PET-OMAD-S (machine-learned potential) predicts that Zn5S4Te (P3m1) has a volume of the conventional unit cell (20 atoms) of 417.3 Å³ and a volume per atom of 20.86 Å³.
GGA-PBEsol predicts that CoV2 (Fm-3m) has a volume of the conventional unit cell (Z = 4) of 164.3 Å³ and a volume per atom of 13.69 Å³.
r2SCAN+rVV10 predicts that Zn4As2Se (P3m1) has a volume of the conventional unit cell (Z = 1) of 146.9 Å³.
r2SCAN+rVV10 predicts that AgGaP2Se6 (Pbca) has a volume of the conventional unit cell of 2053 Å³, a number of formula units Z of 8 and a volume per atom of 25.66 Å³.
PET-OMAD-S (machine-learned potential) gives Nb8Al (I4/mmm) a volume of the conventional unit cell (Z = 2) of 313.5 Å³.
PET-OMat-S (machine-learned potential) predicts that MgY2NiCu (Cmmm) has a volume of the conventional unit cell (20 atoms) of 419.7 Å³.
GGA-PBEsol gives ScAl2Ge2 (P-3m1) a volume of the conventional unit cell (Z = 1) of 94.40 Å³ and a volume per atom of 18.88 Å³.
BEEF-vdW predicts that Zr3S3Se2Te (P3m1) has a volume of the conventional unit cell of 242.1 Å³ and a number of atoms in the cell of 9.
r²SCAN predicts that BaScTe2F (P4/mmm) has a volume of the conventional unit cell (Z = 1) of 142.4 Å³.
r²SCAN predicts that CuSiAsS (R3m) has a volume of the conventional unit cell (hexagonal axes, 12 atoms) of 228.1 Å³ and a volume per atom of 19.01 Å³.
r2SCAN+rVV10 gives SbP2 (C2/m) a volume of the conventional unit cell of 296.4 Å³ and a number of atoms in the cell of 12.
DFT-LDA gives InGa3Al2As6 (P3m1) a volume of the conventional unit cell (12 atoms) of 277.3 Å³.
r²SCAN gives Rb3BaNi2Ir2O12 (R3m) a volume of the conventional unit cell (hexagonal axes, Z = 3) of 822.6 Å³.
GGA-PBEsol gives ThB2 (P6/mmm) a volume of the conventional unit cell of 39.51 Å³, a number of formula units Z of 1 and a volume per atom of 13.17 Å³.
GGA-PBEsol predicts that ordered Ta0.5Nb0.5P (Pc) has a volume of the conventional unit cell (8 atoms) of 124.2 Å³.
r²SCAN gives Sr6Ti4IrNbV12O48 (P-1) a volume of the conventional unit cell of 1033 Å³ and a number of atoms in the cell of 72.
GGA-PBEsol gives Cs3SbTe3 (R3m) a volume of the conventional unit cell (hexagonal axes, 21 atoms) of 951.4 Å³ and a volume per atom of 45.30 Å³.
GGA-PBE gives VCo6Sn2Ge4 (P6/mmm) a volume of the conventional unit cell (13 atoms) of 182.1 Å³ and a volume per atom of 14.01 Å³.
r²SCAN gives Ge2Te3 (P-1) a volume of the conventional unit cell of 373.0 Å³ and a number of atoms in the cell of 10.
r2SCAN+rVV10 predicts that Ac6PtI10 (P-1) has a volume of the conventional unit cell of 774.5 Å³, a number of formula units Z of 1 and a volume per atom of 45.56 Å³.
WC gives C (Fd-3m) a volume of the conventional unit cell of 44.92 Å³ and a number of atoms in the cell of 8.
SCAN+rVV10 gives BaCaB2O5 (C2) a volume of the conventional unit cell of 235.9 Å³ and a number of atoms in the cell of 18.
GGA-PBEsol gives KAsH4 (C2) a volume of the conventional unit cell of 173.2 Å³ and a number of atoms in the cell of 12.
DFT-LDA gives Na2AgI2Cl (Immm) a volume of the conventional unit cell (12 atoms) of 315.6 Å³.
vdW-DF3-opt1 predicts that ordered SrZnIn1.5Ga1.5 (C2) has a volume of the conventional unit cell (20 atoms) of 458.0 Å³.
GGA-PBE predicts that Cs3Ba5Au10Sn2 (R-3m) has a volume of the conventional unit cell (hexagonal axes, 60 atoms) of 2287 Å³.
GGA-PBEsol gives PtCuSn6 (R-3) a volume of the conventional unit cell (hexagonal axes, Z = 3) of 563.0 Å³.
GGA-PBEsol predicts that Ru2CSi (P2_1) has a volume of the conventional unit cell of 94.91 Å³ and a number of atoms in the cell of 8.
GGA-PBEsol predicts that BeHgZn2S4 (R3m) has a volume of the conventional unit cell (hexagonal axes, Z = 3) of 462.1 Å³.
PBEsol+D3(BJ) predicts that BaAlSiH (P3m1) has a volume of the conventional unit cell of 78.51 Å³ and a number of atoms in the cell of 4.
r²SCAN predicts that TcNiSi2 (P2_1) has a volume of the conventional unit cell (Z = 20) of 985.6 Å³.
GGA-PBEsol gives LiGa3 (Pm-3m) a volume of the conventional unit cell of 63.69 Å³ and a number of formula units Z of 1.